DFT results

Q: What does DFT-r2SCAN give for delafossite CuScO2 (R-3m)?
A: The dimensionless Fröhlich hole–LO-phonon coupling strength is 2.1 and the electron Fröhlich coupling constant is 1.2.